Computed values

LuAu4 (I4/m) by anisotropic Eliashberg theory in PBEsol -> anisotropic Eliashberg Tc 0.0 K